DFT results

Q: What does r2SCAN give for Sb₆O₁₃ (No. 44)?
A: The E_hull is 55 meV per atom, the E_coh per atom is 4.16 eV atom⁻¹, the mass per unit volume is 5.69 g/cc and the energy of formation including the spin-orbit interaction is -1.399 eV atom⁻¹.
Measurements on Sb6O13 (Fd-3m) find a formation enthalpy of -2805.8 kJ/mol (298 K).

Q: What does r2SCAN+rVV10 give for C₁₆H₁₄S₄ (No. 14)?
A: The E_hull is 160 meV per atom, the E_coh per atom is 4.92 eV atom⁻¹ and the mass per unit volume is 1.51 g/cc.

Q: What does r2SCAN give for Ba2HoRuO6 (Fm-3m) (remark: 4f levels left out)?
A: The E_hull is 0.0 meV per atom, the mass per unit volume is 7.31 g/cc and the net non-4f magnetic moment is 0.00 μB per formula unit.

Q: What does r2SCAN give for Tl₂Pt(CN)₄ (No. 14)?
A: The E_hull is 175 meV per atom, the E_coh per atom is 5.27 eV atom⁻¹, the mass per unit volume is 5.45 g/cc and the energy of formation including the spin-orbit interaction is 0.170 eV atom⁻¹.
Measurements on Tl2Pt(CN)4 (phase not stated) find a density of 5.44 g/cm³ (single crystal, X-ray density from cell volume, orthorhombic, X-ray diffraction).

Task: estimate the r2SCAN+rVV10 result for MgGaBr₃ (No. 62).
Answer: E_hull 54 meV per atom, E_coh per atom 3.08 eV atom⁻¹ and mass per unit volume 4.06 g/cc

Q: What does r2SCAN+rVV10 give for MgSn2Br6 (C2/m)?
A: The E_hull is 16 meV per atom, the E_coh per atom is 3.07 eV atom⁻¹, the mass per unit volume is 4.65 g/cc and the energy of formation including the spin-orbit interaction is -1.100 eV atom⁻¹.

Q: What does r2SCAN+U give for Cu₃(CO₃)₂(OH)₂ (No. 14)?
A: The E_hull is 0.0 meV per atom and the mass per unit volume is 3.77 g/cc.
Experiment gives Cu3(CO3)2(OH)2 (P21/c) a density of 3.83 g/cm³ (azurite, given as specific gravity).

Task: estimate the r2SCAN result for K₂CdHfS₄ (No. 10).
Answer: E_hull 21 meV per atom, E_coh per atom 4.09 eV atom⁻¹, mass per unit volume 4.32 g/cc and energy of formation including the spin-orbit interaction -1.471 eV atom⁻¹

Q: What does r2SCAN give for Sr₃Mn₂N₄ (No. 52)?
A: The E_hull is 9 meV per atom, the E_coh per atom is 4.28 eV atom⁻¹ and the mass per unit volume is 5.08 g/cc.

Q: What does r2SCAN give for K4Er(P3O9)2Cl·3H2O (P63/m) (remark: 4f levels left out)?
A: The E_hull is 23 meV per atom and the mass per unit volume is 2.88 g/cc.

Task: estimate the r2SCAN result for K4InO3 (P-1).
Answer: E_hull 5 meV per atom, E_coh per atom 3.18 eV atom⁻¹ and mass per unit volume 3.10 g/cc

Task: estimate the r2SCAN+rVV10 result for C₁₅H₉ClO (No. 4).
Answer: E_hull 230 meV per atom, E_coh per atom 5.45 eV atom⁻¹ and mass per unit volume 1.52 g/cc